formula; space group; method; remark; result
PuPt; Cmcm; PBEsol+SOC; other calculations of this phase find no net moment; total magnetic moment 4.85 μB per formula unit
Na₆WO₈; No. 11; r2SCAN; -; total spin moment 0.00 μB/formula unit
Sc₃B₄S; No. 166; r2SCAN; -; total spin moment 0.00 μB per formula unit
VGa₃₅N₃₆; No. 156; r2SCAN; the magnetic order is undecided; total magnetic moment 2.00 μB per formula unit
Co2AlGe; P-6m2; r2SCAN; -; net magnetic moment 0.00 μB/formula unit
TiTc; Pm-3m; PBEsol; -; total magnetic moment per formula unit 0.00 μB
Ruddlesden-Popper FeSr₂O₄; -; r²SCAN+U; the magnetic order is undecided; total magnetic moment 4.00 μB per formula unit
Rb₂P₂MnS₆; No. 14; PBEsol; other calculations of this phase find no net moment; magnetic moment per formula unit 5.00 μB
Ga₅AlFe₁₀; No. 71; r2SCAN; "doubtful: it relaxed to a cell whose proportions differ from the given one's by over 8%; another spin order may be lower"; total magnetic moment 25.70 μB per formula unit
CrNiOF₅; No. 7; r²SCAN+U+rVV10; -; net moment 0.00 μB/formula unit
theta-manganese mononitride; -; AM05; -; net moment 0.00 μB/formula unit
MgPb₂Ge₂O₇; No. 113; r2SCAN; -; net magnetic moment 0.00 μB per formula unit
GaCoRhFe; No. 216; HSE06; -; net moment 5.00 μB/formula unit
Pt₅Cr; No. 65; LDA; other calculations of this phase find no net moment; total magnetic moment 2.25 μB per formula unit
CoFeB; No. 62; r2SCAN; -; total spin moment 3.5 μB/formula unit
SnZr₈Si₇; No. 2; r2SCAN; -; magnetic moment per formula unit 0.00 μB
Al2N; Pm; r2SCAN; -; magnetic moment 0.00 μB/formula unit
In₂Co₃S₂; No. 166; PBE; -; net magnetic moment 0.46 μB/formula unit
La2Fe2Co12Pt3; R3m; r2SCAN; -; total magnetic moment 26.54 μB per formula unit
Co4Pd3; Immm; r2SCAN; another spin order may be lower; magnetic moment per formula unit 8.44 μB
TaTi₂C; No. 11; r2SCAN; -; net magnetic moment per f.u. 0.00 Bohr magnetons
La7Pt2In2; Imm2; r2SCAN; -; magnetic moment 0.00 μB per formula unit
NaIr2O6; P-31m; r2SCAN; -; magnetic moment 0.00 μB per formula unit
In₂BaTe₄; No. 40; r²SCAN+rVV10; -; net moment 0.00 μB/formula unit
IrRuMgSi; No. 216; r2SCAN; -; net magnetic moment 0.00 μB per formula unit
Re₄ScSi₂; No. 136; PBEsol; -; net moment 0.00 μB/formula unit
kuramite SnCu₃S₄; -; HSE06+D3; -; net moment per formula unit 0.00 μB
Hf2N2IBr; P21/m; r2SCAN; -; total spin moment 0.00 μB per formula unit
AlCr₃; No. 225; r2SCAN; doubtful; total magnetic moment per formula unit 3.00 μB
MnK₂CsCl₈; No. 10; r²SCAN+U+rVV10; -; total spin moment per formula unit 0.00 μB
Be4MnSe5; I-4; r2SCAN; -; magnetic moment per formula unit 0.00 μB
In₇ScCu₁₆O₃₂; No. 5; r²SCAN+U; -; net moment 0.00 μB/formula unit